Computed values

## zinc-blende GaP (F-43m)
GFN1-xTB (tight binding) results
unit cell volume (Z = 4): 180.3 Å³

## GaAlO3 (Cm, monoclinic)
MACE-MPA-0 (machine-learned potential) results
volume of the conventional unit cell (Z = 4): 205.7 Å³

## NaVBr6 (F-43m, cubic)
PET-OMat-S (machine-learned potential) results
unit cell volume: 1087 Å³
number of formula units Z: 4
volume per atom: 33.96 Å³

## Sn2Ge5C (R3m)
GGA-PBEsol results
conventional cell volume (hexagonal axes, 24 atoms): 515.1 Å³

## SrAg2F6 (Cmcm, orthorhombic)
r2SCAN meta-GGA results
volume of the unit cell: 575.3 Å³
number of atoms in the cell: 36
volume per atom: 15.98 Å³

## FrAgSnCl5F (P1, triclinic)
GGA-PBEsol results
cell volume V: 278.7 Å³
number of atoms in the cell: 9
volume per atom: 30.97 Å³

## β-Ag2Te (P21/c)
GGA-PBEsol results
conventional cell volume (Z = 4): 261.9 Å³

## BaY2O3 (C2/m, monoclinic)
HISS results
cell volume (12 atoms): 189.6 Å³
volume per atom: 15.80 Å³

## kappa-phase Hf9W4Ni
GGA-PBE results
cell volume (28 atoms): 555.2 Å³
volume per atom: 19.83 Å³

## Rb2CdFeF6 (P4/mmm)
PBE+U results
conventional cell volume: 168.3 Å³
number of formula units Z: 1

## MnFe3 (Pm-3m)
MEAM (force field) results
cell volume V (Z = 1): 47.65 Å³
volume per atom: 11.91 Å³

## CsIn5Bi2 (P3m1, trigonal)
HSE03 results
cell volume: 296.9 Å³
number of formula units Z: 1
volume per atom: 37.12 Å³